Simulation summary

| Compound | Symmetry | System | Theory | Remark | Substitution energy [eV] |
|---|---|---|---|---|---|
| Pd3As | #1 | substitutional Pb on the As site, 1 out of 8 | MACE-MPA-0 (machine-learned potential) | - | 1.0 |
| Ta2Si | I4/mcm | In substituting for Si, 1 in 8 | AM05 | doubtful: it includes the strain energy of another functional's geometry | 3.5 |
| BaSrTe2 | #160 | substitutional Sb on the Te site (site 2 of 2), 1 out of 14 | MACE-MPA-0 (machine-learned potential) | - | 2.0 |
| orthorhombic SrZrO3 | #62 | substitutional Bi on the Zr site, 1 out of 8 | MACE-MPA-0 (machine-learned potential) | - | 7.3 |
| KAuSe | #63 | substitutional Mg on the Au site, 1 out of 8 | AM05 | doubtful: it includes the strain energy of another functional's geometry | -0.3 |
| ZrZn3 | #221 | substitutional Sc on the Zr site, 1 out of 8 | optB88-vdW | doubtful: it includes the strain energy of another functional's geometry | 0.0 |
| BaMg2AgZn | #107 | substitutional Cd on the Ag site, 1 out of 9 | DFT (r2SCAN) | - | 0.0 |
| In5Al2Sb7 | #8 | substitutional B on the Al site (site 1 of 2), 1 out of 6 | DFT (r2SCAN) | - | 2.6 |
| Mn5Si3-type Zr5Si3 | - | substitutional Fe on the Si site, 1 out of 12 | DFT-PBEsol | - | 2.9 |
| auricupride (AuCu3) | - | substitutional Fe on the Cu site, 1 out of 24 | DFT-PBEsol | - | 0.8 |
| In3NP2 | Imm2 | S substituting for P, 1 in 10 | DFT (LDA) | doubtful: it includes the strain energy of another functional's geometry | -0.7 |
| β-K2SO4-type Ba2SiO4 | - | substitutional Sb on the Si site, 1 out of 4 | DFT (r2SCAN) | - | 7.0 |
| Nb3B4 | #12 | substitutional Na on the Nb site (12-fold site), 1 out of 15 | r2SCAN+D3(BJ)-ATM | - | 3.0 |
| MgPt2 | #141 | substitutional Zn on the Mg site, 1 out of 8 | MACE-MPA-0 (machine-learned potential) | - | 0.8 |
| InGaAlSb3 | Pm | Cd substituting for Al (site 2 of 2), 1 in 4 | PET-MAD-S 1.6 (machine-learned potential) | - | 0.4 |
| Zn2WO4 | #15 | substitutional S on the O site (3-fold site), 1 out of 16 | rev-vdW-DF2 | doubtful: it includes the strain energy of another functional's geometry | 3.3 |